Q: What does a photovoltaic cell's simulation (drift-diffusion, with HSE06's gap and AMSET on r²SCAN's bands) give for YAlSe3 [Pm]?
A: The monochromatic cell efficiency η at 520 nm is 0.00 %.